Simulation summary

r2SCAN meta-GGA predicts that hexagonal Ni7Sc (P-6m2) has a magnetic moment per formula unit of 3.4 μB.

r²SCAN+rVV10 gives trigonal AsLi2Na (P-3m1) a net moment of 0.00 μB/formula unit.